First-principles data

We ran r2SCAN+U on MgNiO3 in R-3 (T = 600 K) and found that its frequency ω at which the normalized cumulative κL reaches 50% is 118 cm-1 and its frequency ω at which the normalized cumulative κL reaches 90% is 299 cm-1.
We ran r²SCAN on the 4f core orbital of lead in pre-perovskite PbTiO3 (reference: lead, in space group 225) and found that its binding energy below the valence band edge is 136.28 eV, its core-level shift is -0.62 eV, its core-level shift in the initial-state approximation is -2.18 eV and its BE shift due to core-hole screening is 1.56 eV.
When CaGa2As2 in R-3m is calculated with r2SCAN+rVV10, the K0 is 64 GPa.
We ran r2SCAN with HSE06 band edges on the point defect V_Be in ZnBe3Se4 in P-43m and found that its no. of unpaired electrons for defect charge -1 is 1 and its no. of unpaired electrons for defect charge -2 is 0.00.
We ran r2SCAN+U on BaV8O16 in P-1 and found that its me* (3° from [100]) is 4.8 m_0, its effective electron mass at 39° to the ab-plane normal is 9.5 m_0 and its me* at 40° from the (010) plane normal is 23 m_0.
We ran r²SCAN on the point defect V_Pt⁰ (next to 12 Pt) in Pt4Ag in R-3m (cell size N_atoms = 35) and found that its mean outward relaxation of the nearest neighbours around the defect is -0.068 Å and its largest host-atom relaxation distance is 0.090 Å.
We ran r2SCAN+rVV10 on Ge5Te6 in R-3m and found that its volume per atom is 27.0 Å^3/atom.
When LiBaTe2 in P4/nmm is calculated with r2SCAN+rVV10, the Li–Te nearest-neighbor distance is 2.82 Å, the nearest-neighbour Te–Te distance is 3.32 Å and the Ba–Te nearest-neighbor distance is 3.47 Å.